At the r²SCAN level, PbCdF4 (P4/mmm) shows a unit cell volume (6 atoms) of 90.31 Å³ and a volume per atom of 15.05 Å³.

According to PBE, Zr9Fe7Ga14 (Fm-3m, no. 225) has a unit cell volume of 2024 Å³ and a number of formula units Z of 4.